Computed values

At the r2SCANh level, Ti2AlO5 in Cmcm shows a volume of the conventional unit cell of 344.0 Å³ and a number of formula units Z of 4.